According to AMSET (on r2SCAN's bands), Ba$_{5}$B$_{4}$O$_{10}$F$_{2}$ (C2/c) has an electron mobility in the photodiode of 4.5 cm²/Vs and a μ$_{p}$ in the photodiode of 0.4 cm²/Vs.